{"compound": "trigonal SrBi₂O₆", "space_group": "P-31m", "method": "r2SCAN", "volume of the conventional unit cell (9 atoms) [Å³]": 145.0}
{"compound": "CuGaF6", "space_group": "R-3", "method": "r2SCAN", "volume of the conventional unit cell (hexagonal axes, 24 atoms) [Å³]": 266.9}
{"compound": "cubic Sr₃SbCl₃", "space_group": "Pm-3m", "method": "HSEsol", "volume of the conventional unit cell (7 atoms) [Å³]": 241.0, "volume per atom [Å³]": 34.43}
{"compound": "tetragonal TiAuIn₂", "space_group": "P4/mmm", "method": "SCAN+rVV10", "volume of the conventional unit cell (4 atoms) [Å³]": 74.15, "volume per atom [Å³]": 18.54}
{"compound": "Ba2Mg2SnN4", "space_group": "Ibam", "method": "r2SCAN", "volume of the conventional unit cell [Å³]": 606.6, "number of atoms in the cell": 36, "volume per atom [Å³]": 16.85}
{"compound": "Ru2VO7", "space_group": "P2/c", "method": "r²SCAN+rVV10", "volume of the conventional unit cell [Å³]": 824.0, "number of formula units Z": 8}
{"compound": "tetragonal NaBaHO", "space_group": "P4/mmm", "method": "r2SCAN", "volume of the conventional unit cell (4 atoms) [Å³]": 75.64, "volume per atom [Å³]": 18.91}
{"compound": "orthorhombic Zr₂VGe₆", "space_group": "C222", "method": "PET-OMat-S (machine-learned potential)", "volume of the conventional unit cell (18 atoms) [Å³]": 310.4}